C11H9N3O4 [P21/m]
functional: r2SCAN+rVV10
nearest neighbours (H–N): 1.06 Å
nearest neighbours (H–O): 1.07 Å
nearest neighbours (C–H): 1.08 Å
nearest neighbours (C–O): 1.22 Å
nearest neighbours (C–N): 1.33 Å

Ga₃Ir₄HfY₂ [P4̄m2]
functional: r²SCAN
nearest neighbours (Ir–Ga): 2.47 Å
nearest neighbours (Hf–Ir): 2.62 Å
nearest neighbours (Y–Ga): 3.12 Å

ScZr2Ni9 [P4/mmm]
functional: r²SCAN
nearest neighbours (Ni–Ni): 2.60 Å
nearest neighbours (Sc–Ni): 2.60 Å
nearest neighbours (Zr–Ni): 2.60 Å

MoNa₂F₅ [C2/c]
functional: r2SCAN+U
nearest neighbours (Mo–F): 2.04 Å
nearest neighbours (Na–F): 2.19 Å

Am₃CmV₄O₁₆ [C222]
functional: r²SCAN
nearest neighbours (V–O): 1.71 Å
nearest neighbours (Am–O): 2.39 Å
nearest neighbours (Cm–O): 2.39 Å

SrLu2O4 [Fd-3m]
functional: r²SCAN
nearest neighbours (Lu–O): 2.24 Å
nearest neighbours (Sr–O): 2.38 Å

InAu₁₁Ca [C2/m]
functional: r²SCAN
nearest neighbours (Au–Au): 2.75 Å
nearest neighbours (Au–In): 2.76 Å
nearest neighbours (Ca–Au): 3.28 Å

KBaNbS4 [Pnma]
functional: r2SCAN+rVV10
nearest neighbours (Nb–S): 2.25 Å
nearest neighbours (Ba–S): 3.18 Å
nearest neighbours (K–S): 3.20 Å

RbCuBr2F [P21/m]
functional: r2SCAN+rVV10
nearest neighbours (Cu–F): 1.84 Å
nearest neighbours (Cu–Br): 2.34 Å
nearest neighbours (Rb–F): 2.69 Å

Sn₂PaRb₃S₆ [C2/m]
functional: r2SCAN+rVV10
nearest neighbours (Pa–S): 2.67 Å
nearest neighbours (Sn–S): 2.90 Å
nearest neighbours (Rb–S): 3.27 Å

C10H8I2N2Zn [C2/c]
functional: r2SCAN+rVV10
nearest neighbours (H–C): 1.08 Å
nearest neighbours (N–C): 1.33 Å
nearest neighbours (N–Zn): 2.03 Å
nearest neighbours (Zn–I): 2.54 Å

KNa2O(OH) [I4mm]
functional: r²SCAN
nearest neighbours (O–H): 1.00 Å
nearest neighbours (Na–O): 2.27 Å
nearest neighbours (K–O): 3.08 Å

CrFe5Ir6 [Immm]
functional: r²SCAN
nearest neighbours (Fe–Ir): 2.59 Å
nearest neighbours (Cr–Ir): 2.63 Å

CrHo₂O₆ [C2/c]
functional: r²SCAN
nearest neighbours (Cr–O): 1.62 Å
nearest neighbours (Ho–O): 2.22 Å

Zn₂Ni₃Zr [P3̄m1]
functional: r²SCAN
nearest neighbours (Ni–Zn): 2.39 Å
nearest neighbours (Zr–Ni): 2.60 Å

Sn₂Mg₂SrO₇ [I4/mmm]
functional: r²SCAN
nearest neighbours (Sn–O): 1.99 Å
nearest neighbours (Mg–O): 2.07 Å
nearest neighbours (Sr–O): 2.91 Å